* Ca3Pd7Zn2 (space group R-3m, #166): DFT (r2SCAN) intrinsic resistivity at 300 K 17 uOhm cm
* Ta2PdS6 (space group C2/m, #12): PBEsol+SOC intrinsic resistivity at 300 K 81 uOhm cm